First-principles data

At the r2SCAN level, Ti2ZnGe3 (space group Amm2) (+2% biaxial strain in the (100) plane, other dimensions held) shows an electronic density of states near the Fermi level (within about 0.2 eV) of 0.485 states/eV per atom, a strain energy of 9.743 meV atom⁻¹ and a mean in-plane stress σ_∥ (positive = tensile) of 4.704 GPa.
At the HISS level, FeGa2Si (space group P63/mmc) (-1.2% biaxial strain in the (0001) plane) shows an electronic density of states near the Fermi level (within about 0.2 eV) of 0.257 states/eV per atom, a strain energy of 5.605 meV atom⁻¹ and a mean in-plane stress σ_∥ (positive = tensile) of -5.941 GPa.
At the HSE06 level, VNi2Si2 (space group I4/mmm) shows an electronic density of states near the Fermi level (within about 0.2 eV) of 0.247 states/eV per atom, a spin polarization ratio near the Fermi energy of -33.81 %, a second-order elastic constant C11 of 133.2 GPa, a second-order elastic constant C12 of 212.6 GPa, a second-order elastic constant C13 of 139.7 GPa and a second-order elastic constant C33 of 343.9 GPa.
At the PBEsol level, Nb2RuNi (space group P4/mmm) shows an electronic density of states near the Fermi level (within about 0.2 eV) of 0.865 states/eV per atom and a mean magnitude of the group velocity on the Fermi surface of 5.035 10⁵ m/s.
According to LDA, Sr2Ti2Sb2OF2 (space group I4/mmm) has an electronic density of states near the Fermi level (within about 0.2 eV) of 0.412 states/eV per atom.
According to vdW-DF2, NiAs-type titanium monosulfide (+3% shear strain between [11-20] and [1-100]) has an electronic density of states near the Fermi level (within about 0.2 eV) of 0.844 states/eV per atom, a mean magnitude of the group velocity on the Fermi surface of 2.333 10⁵ m/s, a strain energy of 1.538 meV atom⁻¹ and a τ of 1.228 GPa.
At the r2SCAN level, Ti2CuAl2 (space group R3m) shows an electronic density of states near the Fermi level (within about 0.2 eV) of 0.670 states/eV per atom.
According to r²SCAN+rVV10, ThCuAsO (space group P4/nmm) has an electronic density of states near the Fermi level (within about 0.2 eV) of 0.033 states/eV per atom.
According to r2SCAN, cobalt monoboride (space group Pnma) (+1.5% biaxial strain in the (010) plane) has an electronic density of states near the Fermi level (within about 0.2 eV) of 0.246 states/eV per atom, a strain energy of 5.489 meV atom⁻¹ and a mean in-plane stress σ_∥ (positive = tensile) of 7.393 GPa.
According to r2SCAN, CoNiSi2 (space group P21) (+2.4% biaxial strain in the (010) plane) (remark: doubtful: the average over energy may be far from the value at the Fermi level itself, and can even change the other way) has an electronic density of states near the Fermi level (within about 0.2 eV) of 0.389 states/eV per atom.
At the r²SCAN+SOC level, Ca2Sb (space group P4/nmm) (on the lattice of Y2Sb) shows an electronic density of states near the Fermi level (within about 0.2 eV) of 1.001 states/eV per atom.
According to optPBE-vdW, Ta7Mo (space group Cmmm) (-2.4% biaxial strain in the (010) plane) has an electronic density of states near the Fermi level (within about 0.2 eV) of 1.221 states/eV per atom, a strain energy of 17.81 meV atom⁻¹ and a mean in-plane stress σ_∥ (positive = tensile) of -6.797 GPa.
According to TPSS, Ca2Pt2Ga (space group Immm) has an electronic density of states near the Fermi level (within about 0.2 eV) of 0.426 states/eV per atom.
At the r2SCAN level, Ga3AlAs3N (space group Pmm2) (on the lattice of Ga3AlP3N) shows an electronic density of states near the Fermi level (within about 0.2 eV) of 0.026 states/eV per atom.
According to PBEsol, lithium (space group I4/mmm) has an electronic density of states near the Fermi level (within about 0.2 eV) of 0.498 states/eV per atom, a mean magnitude of the group velocity on the Fermi surface of 7.953 10⁵ m/s, a G_H of 5.68 GPa, an isotropic Young's modulus in the Voigt–Reuss–Hill (VRH) scheme of 14.97 GPa, a second-order elastic constant C11 of 26.19 GPa and a second-order elastic constant C12 of 2.68 GPa. Experiment gives Li (bcc, Im-3m) a Young's modulus of 11.7 GPa. Experiment gives Li (β (bcc, A2), Im-3m) a shear modulus of 4.2 GPa.
According to r2SCAN, PtPd2Zn6 (space group C2/m) (-1.5% biaxial strain in the (001) plane) has an electronic density of states near the Fermi level (within about 0.2 eV) of 0.247 states/eV per atom, a strain energy of 1.730 meV atom⁻¹ and a mean in-plane stress σ_∥ (positive = tensile) of -1.299 GPa.